DFT results

Task: estimate the r²SCAN result for Rh2ZnAl (Pmma).
Answer: maximum ρλ over the transport axes 14.3 ×10⁻¹⁶ Ω m²

Q: What does r2SCAN+U give for grattarolaite (Fe₃O₃(PO₄)) (300 K)?
A: The median mean free path of heat carriers is 18 nm, the median phonon group velocity (heat-carrying modes) is 3.2 km/s and the median relaxation time of heat-carrying phonons is 6.0 ps.

Task: estimate the r2SCAN+D3(BJ) result for monoclinic SbGaCl₆ (#5).
Answer: calculated smallest direct gap 3.399 eV

Task: estimate the r²SCAN result for Sc2Hf3N4 (P-3m1).
Answer: average Bader volume of Sc 8.9 Å³, average Bader volume of Hf 14.4 Å³ and average Bader volume of N 13.1 Å³